Simulation summary

r²SCAN+rVV10 gives TlS (P2₁/c, #14) a unit cell volume of 451.2 Å³, a number of formula units Z of 8 and a volume per atom of 28.20 Å³.
HSE06+D3(BJ) predicts that CH₄As₂Te (P2₁/c, #14) has a unit cell volume of 579.6 Å³, a number of atoms in the cell of 32 and a volume per atom of 18.11 Å³.